Computed values

Formula  Symmetry  Functional  Result
MgZn₂In₂Se₆  P1  r²SCAN  unit-cell volume 291.7 Å³; number of formula units Z 1; volume per atom 26.52 Å³
Sc₃B₄S  P-6m2  r²SCAN  unit-cell volume 94.40 Å³; number of atoms in the cell 8
GaAlAs2  P3m1  r²SCAN  unit-cell volume 91.32 Å³; number of formula units Z 1; volume per atom 22.83 Å³
CuGa₃O₆  P2₁/m  r²SCAN  unit-cell volume 208.4 Å³; number of formula units Z 2
Zr2Ta3N5  R-3m  MACE-MPA-0 (machine-learned potential)  unit-cell volume (hexagonal axes) 342.8 Å³; number of atoms in the cell 30
CoWF₆  R-3  HSE  unit-cell volume (hexagonal axes) 341.9 Å³; number of formula units Z 3
ReSiB3As4  P3m1  r²SCAN  unit-cell volume 134.5 Å³; number of formula units Z 1
ScZr₃N  Pm-3m  r²SCAN  unit-cell volume (5 atoms) 95.30 Å³
zinc telluride (ZnTe)  R3m  LDA  unit-cell volume (hexagonal axes) 647.8 Å³; number of formula units Z 12; volume per atom 26.99 Å³
CaPbF6  R-3  GGA-PBE  unit-cell volume (hexagonal axes, 24 atoms) 472.3 Å³
KLi₂P  Pmmn  HSE  unit-cell volume (Z = 2) 172.9 Å³
SrTaIr2Al  I-4m2  r²SCAN  unit-cell volume 200.7 Å³; number of atoms in the cell 10
Sc8CP3Te4  R-3m  r²SCAN  unit-cell volume (hexagonal axes) 1010 Å³; number of atoms in the cell 48; volume per atom 21.05 Å³
BaSrCoN2  C2/m  r²SCAN  unit-cell volume 381.8 Å³; number of atoms in the cell 20; volume per atom 19.09 Å³
Cr3Ge  Pm-3m  GGA-PBEsol  unit-cell volume 47.54 Å³; number of atoms in the cell 4
Sc₂ZrPd₃  Immm  GGA-PBEsol  unit-cell volume (Z = 2) 220.2 Å³; volume per atom 18.35 Å³
rock-salt cerium nitride  -  SCAN  unit-cell volume 129.3 Å³; number of formula units Z 4; volume per atom 16.16 Å³
W2Ru5  R-3m  PET-OMat-S (machine-learned potential)  unit-cell volume (hexagonal axes) 305.8 Å³; number of atoms in the cell 21
Ga3AlP4  Pmm2  GFN1-xTB (tight binding)  unit-cell volume 177.7 Å³; number of atoms in the cell 8
rock-salt thorium mononitride  -  TPSS  unit-cell volume 138.3 Å³; number of atoms in the cell 8; volume per atom 17.29 Å³
TlYNbO2  Cm  r²SCAN  unit-cell volume 2802 Å³; number of formula units Z 32
NaLi3S2  P-4m2  GGA-PBEsol  unit-cell volume 103.2 Å³; number of formula units Z 1; volume per atom 17.20 Å³
TaMoS₄  Pmma  r²SCAN  unit-cell volume (Z = 2) 235.6 Å³
AgYTe₂  P-42₁m  r2SCAN+rVV10  unit-cell volume (8 atoms) 234.4 Å³
MgCdNiO₄  Imma  r²SCAN  unit-cell volume 309.7 Å³; number of formula units Z 4
LiTiRhGe  F-43m  r²SCAN  unit-cell volume 217.6 Å³; number of atoms in the cell 16
AgCuAl2  P3m1  MACE-MPA-0 (machine-learned potential)  unit-cell volume 61.93 Å³; number of formula units Z 1
GaTa52Se27  P1  r2SCAN+D4  unit-cell volume 1631 Å³; number of formula units Z 1
barium hexafluorogermanate (BaGeF₆)  R-3  HSE  unit-cell volume (hexagonal axes) 444.5 Å³; number of atoms in the cell 24
BaCr₂RuO₆  P2/m  r2SCAN+U  unit-cell volume 284.0 Å³; number of formula units Z 2; volume per atom 14.20 Å³
Ba₂Cu₂Te₄O₁₁Br₂  P-1  r2SCAN+U  unit-cell volume (42 atoms) 749.7 Å³
Ca₄Sb₂N  I4/mmm  GGA-PBEsol  unit-cell volume 354.3 Å³; number of atoms in the cell 14; volume per atom 25.31 Å³